Simulation summary

- chalcopyrite SnZnAs$_{2}$ (#122): r2SCAN magnetic moment 0.00 μB/formula unit
- MnPtTe$_{4}$ (#10): r²SCAN+rVV10+SOC (remark: not the ground state) magnetic moment 3.43 μB per formula unit
- Re$_{3}$Ta (#225): r2SCAN magnetic moment 0.00 μB per formula unit
- L12-ordered PtFe$_{3}$: HSE06 magnetic moment 9.83 μB per formula unit
- CoNiAl2 (Fm-3m): HSE06 total magnetic moment 1.43 μB per formula unit
- PbB$_{4}$O$_{7}$ (#31): HSE06 total magnetic moment 0.00 μB per formula unit
- LiNiCuZnSb2 (R3m): r²SCAN+rVV10 total spin moment 0.00 μB/formula unit
- K2CuIO6 (R3): r2SCAN net magnetic moment 0.00 μB per formula unit
- ZrCaO$_{3}$ (#148): HSE06 net moment 0.00 μB/formula unit
- AlIn$_{3}$Te$_{6}$ (#8): r2SCAN magnetic moment 0.00 μB/formula unit
- WOBr$_{3}$ (#71): r²SCAN+D4 total spin moment 0.00 μB per formula unit
- NbV$_{3}$C$_{2}$N$_{2}$ (#25): PBEsol+SOC total magnetic moment per formula unit 0.27 μB
- VMnO$_{4}$ (#65): PBE magnetic moment per formula unit 3.56 μB
- KGaSe2 (I-42d): PBE magnetic moment per formula unit 0.00 μB
- Y$_{2}$TeSe$_{2}$ (#71): HSE06+D3 magnetic moment 0.00 μB/formula unit
- Al3CrO6 (R-3c): r²SCAN+U magnetic moment per formula unit 0.00 μB
- Bi$_{2}$Sr$_{3}$O (#63): r²SCAN+rVV10 net magnetic moment 0.00 μB/formula unit
- Ni$_{5}$Pd$_{2}$Co$_{2}$ (#12): PBEsol+SOC total magnetic moment 7.46 μB per formula unit
- VF2 (P-31m): r²SCAN+rVV10 (remark: the magnetic order is undecided) total spin moment 1.00 μB per formula unit
- Na2RhH5 (P4/mmm): r2SCAN magnetic moment 0.00 μB per formula unit
- BeZnTe$_{2}$ (#115): r2SCAN magnetic moment per formula unit 0.00 μB
- PtGa2SiS6 (C2/c): r²SCAN+rVV10 total magnetic moment 0.00 μB per formula unit
- Heusler Co2ZrSn (Fm-3m): r2SCAN total magnetic moment 2.0 μB per formula unit
- Cu$_{9}$Ni$_{2}$Y$_{3}$ (#71): r2SCAN total magnetic moment per formula unit 0.00 μB